{"formula": "TiTa6Sn", "sg": "Amm2", "xc": "r²SCAN", "unit cell volume (16 atoms) [Å³]": 292.5}
{"formula": "Be2PbSiP4", "sg": "I-4", "xc": "r²SCAN", "unit-cell volume [Å³]": 299.0, "number of formula units Z": 2}
{"formula": "CoSbO4", "sg": "P2/c", "xc": "r²SCAN+U", "cell volume V [Å³]": 146.0, "number of atoms in the cell": 12}
{"formula": "AuGaSTe", "sg": "P3m1", "xc": "rev-vdW-DF2", "unit cell volume (Z = 2) [Å³]": 207.7, "volume per atom [Å³]": 25.97}
{"formula": "Al2AsSb", "sg": "Pmm2", "xc": "LDA+SOC", "unit cell volume (4 atoms) [Å³]": 79.47}
{"formula": "Nb6AlSb", "sg": "Pm-3", "xc": "PBE", "unit cell volume [Å³]": 144.4, "number of formula units Z": 1}
{"formula": "LiOH", "sg": "R3m", "xc": "r²SCAN", "volume of the conventional unit cell (hexagonal axes) [Å³]": 68.40, "number of atoms in the cell": 9, "volume per atom [Å³]": 7.600}
{"formula": "ZrPtGa", "sg": "P63/mmc", "xc": "HSE06", "cell volume (Z = 2) [Å³]": 102.9}
{"formula": "LuReNiAl", "sg": "F-43m", "xc": "PET-OMat-S (machine-learned potential)", "unit cell volume (Z = 4) [Å³]": 255.0}
{"formula": "MnCr2Te4", "sg": "P-1", "xc": "HSEsol", "volume of the unit cell [Å³]": 173.9, "number of formula units Z": 1, "volume per atom [Å³]": 24.84}
{"formula": "Lu3Ru2Zn4", "sg": "C2/m", "xc": "optB88-vdW", "cell volume V (Z = 2) [Å³]": 335.4, "volume per atom [Å³]": 18.63}
{"formula": "Al6Sn5", "sg": "R-3c", "xc": "r²SCAN+rVV10", "cell volume V (hexagonal axes) [Å³]": 1647, "number of atoms in the cell": 66}